{"compound": "Rh2CrTi3", "space_group": "#65", "method": "r²SCAN", "energy above the convex hull [meV/atom]": 9, "cohesion energy [eV/atom]": 5.33, "electronic density of states at the Fermi level N(EF) [per eV per atom]": 0.36, "unenhanced Sommerfeld coefficient γ [mJ/(mol K²)]": 5.10, "crystallographic density Dx [g/cc]": 7.79}
{"compound": "B35 SnCo", "method": "r²SCAN", "isochoric molar heat capacity at 50 K [J/(mol K)]": 14.4, "isochoric molar heat capacity at 100 K [J/(mol K)]": 32.6, "isochoric molar heat capacity at 200 K [J/(mol K)]": 44.2, "isochoric molar heat capacity at 298 K [J/(mol K)]": 47.2, "isochoric molar heat capacity at 600 K [J/(mol K)]": 49.2, "isochoric molar heat capacity at 1000 K [J/(mol K)]": 49.6}